| formula | symmetry | method | enthalpy of formation [eV atom⁻¹] |
|---|---|---|---|
| Ru₃Ir | No. 166 | r2SCAN meta-GGA | -0.02 |